Calculated properties

r2SCAN gives Ti₅C₄H in P3m1 a unit cell volume (Z = 1) of 102.0 Å³ and a volume per atom of 10.20 Å³.
r2SCAN+D3(BJ) predicts that ScHCl in R3̄m has a unit cell volume (hexagonal axes, Z = 6) of 273.9 Å³.
SevenNet-0 (machine-learned potential) gives Al₅P₃AsSb in R3m a unit cell volume (hexagonal axes, 30 atoms) of 686.4 Å³.
r2SCAN gives Ga₄AlBAs₄Sb₂ in Cm a unit cell volume (24 atoms) of 550.5 Å³ and a volume per atom of 22.94 Å³.
r2SCAN predicts that Ag₄OF₃ in C2/m has a unit cell volume of 447.0 Å³, a number of atoms in the cell of 32 and a volume per atom of 13.97 Å³.
r2SCAN+rVV10 gives ZrSnTe₃ in Pnma a unit cell volume (Z = 4) of 660.2 Å³.
r2SCAN+rVV10 predicts that Ba₃H₂I₄ in P2₁/m has a unit cell volume (Z = 2) of 639.0 Å³ and a volume per atom of 35.50 Å³.
MEAM (force field) predicts that Al3Co in Pm-3m has a unit cell volume of 55.24 Å³, a number of atoms in the cell of 4 and a volume per atom of 13.81 Å³.
r2SCAN gives YCu₂Si in P2₁/m a unit cell volume (16 atoms) of 268.8 Å³.
PBEsol gives Au₅In₂Bi₂ in P3̄m1 a unit cell volume (9 atoms) of 203.2 Å³ and a volume per atom of 22.58 Å³.
PBE+D3(BJ) gives Hf₃ReS₈ in P6̄m2 a unit cell volume of 244.4 Å³, a number of formula units Z of 1 and a volume per atom of 20.36 Å³.
r2SCAN+rVV10 predicts that AsSe₂ in P2₁ has a unit cell volume (24 atoms) of 615.1 Å³.
PBEsol+D3 gives Mg₅ZnO₆ in P3̄m1 a unit cell volume (12 atoms) of 112.3 Å³.
EAM (force field) predicts that Fe₃Pt₂Ni in P4/mmm has a unit cell volume (Z = 1) of 73.11 Å³.
PBE gives LaRhSi₃ in I4mm a unit cell volume of 182.4 Å³ and a number of formula units Z of 2.
PBE gives InAl₂BAs₄ in P3m1 a unit cell volume of 180.2 Å³ and a number of atoms in the cell of 8.